First-principles data

1. orthorhombic KHg$_{2}$(011) surface (space group Imma, orthorhombic): DFT-r2SCAN surface energy γ 0.22 J/m^2
2. LiBa2GaP2S (space group I-4m2), (107) surface: DFT-r2SCAN (remark: may be polar) surface energy γ 0.61 J/m^2
3. rhombohedral Y$_{3}$ZrO$_{6}$(21-34) surface (space group R-3, rhombohedral): r²SCAN+rVV10 surface energy γ 1.26 J/m^2
4. L10 TaIr(110) surface, d$_{slab}$ = 10.1 Å: DFT-r2SCAN surface energy γ 3.20 J/m^2
5. cubic Ni$_{6}$In$_{2}$N(111) surface (space group Fm-3m, cubic), d$_{slab}$ = 8.7 Å: DFT (LDA) (remark: doubtful: it includes the strain energy of another functional's geometry) surface energy γ 1.72 J/m^2
6. monoclinic IrVO$_{5}$(11-2) surface (space group C2/c, monoclinic): DFT-r2SCAN surface energy γ 0.84 J/m^2
7. Mg2ZrIr3 (space group P-3m1), (11-20) surface: DFT-r2SCAN surface energy γ 2.10 J/m^2
8. hexagonal HoV$_{6}$Sn$_{6}$(10-10) surface (space group P6/mmm, hexagonal): DFT-r2SCAN surface energy γ 1.61 J/m^2
9. perovskite potassium magnesium fluoride(310) surface: DFT-r2SCAN surface energy γ 0.78 J/m^2
10. orthorhombic Y$_{3}$Mg$_{5}$(110) surface (space group Cmmm, orthorhombic), half a plane of Mg termination above YMg: DFT-r2SCAN surface energy γ 1.01 J/m^2
11. orthorhombic ZrTi$_{2}$Cr$_{3}$Ge$_{3}$(100) surface (space group Amm2, orthorhombic): DFT-r2SCAN surface energy γ 1.98 J/m^2
12. tetragonal Mg$_{3}$Pd$_{6}$Sn(113) surface (space group P4/mmm, tetragonal): DFT-PBEsol surface energy γ 1.46 J/m^2
13. B2 ScMg(110) surface, ScMg termination above ScMg: DFT-r2SCAN surface energy γ 1.18 J/m^2
14. Sn2TeS (space group P21/m), (012) surface: DFT-r2SCAN surface energy γ 0.21 J/m^2
15. hexagonal Nb$_{2}$Fe$_{3}$Co(20-23) surface (space group P6$_{3}$/mmc, hexagonal): DFT-r2SCAN surface energy γ 2.78 J/m^2
16. orthorhombic LuNiAl$_{2}$(110) surface (space group Cmcm, orthorhombic), d$_{slab}$ = 11.1 Å: DFT-HSE06 (remark: doubtful: it includes the strain energy of another functional's geometry) surface energy γ 1.87 J/m^2